Simulation summary

MoIn6O12 in R-3, Mg_In
functional: r2SCAN, against HSE06's band edges
defect's donor level, below the conduction-band bottom: 2.30 eV
defect's acceptor level, above the valence-band top: 1.38 eV
defect's deepest level, from the nearer band edge: 1.38 eV

InAg2BSe4 in I-4, Mg_i
functional: r2SCAN, against HSE06's band edges
defect's donor level, below the conduction-band bottom: 0.60 eV
defect's deepest level, from the nearer band edge: 0.60 eV

Sr2Zr7O16 in R-3, interstitial Mn
functional: r2SCAN, against HSE06's band edges
defect's donor level, below the conduction-band bottom: 1.15 eV
defect's acceptor level, above the valence-band top: 4.70 eV
defect's deepest level, from the nearer band edge: 2.49 eV